compound, space group, functional, volume of the unit cell (14 atoms) [Å³]
Cd2SiS4, I-4, HSE06, 329.8